Simulation summary

When I$_{6}$Rb$_{2}$Si [No. 225] is calculated with AFQMC on cohesion (with the RPA's size correction), the AFQMC cohesive energy is 2.597 eV/atom and the relative correlation contribution to the cohesive energy is 48 %. We ran AFQMC on cohesion (with the RPA's size correction) on magnesium aluminum selenide (MgAl$_{2}$Se$_{4}$) [No. 166] and found that its AFQMC cohesive energy is 3.94 eV/atom and its relative correlation contribution to the cohesive energy is 35 %.